We ran r2SCAN+rVV10 on NbWSe5 (P21/m) and found that its cell volume is 308.2 Å³, its number of atoms in the cell is 14 and its volume per atom is 22.01 Å³.
When Ta2NbW3 (Cmmm) is calculated with r²SCAN, the unit cell volume is 201.8 Å³, the number of atoms in the cell is 12 and the volume per atom is 16.82 Å³.
When Bi₂Na₄Zn (R3̄m) is calculated with HSE06, the unit cell volume (hexagonal axes, Z = 3) is 723.4 Å³ and the volume per atom is 34.45 Å³.
When AsP₂Sr (P1̄) is calculated with PET-OMAD-S (machine-learned potential), the cell volume V (Z = 2) is 182.1 Å³.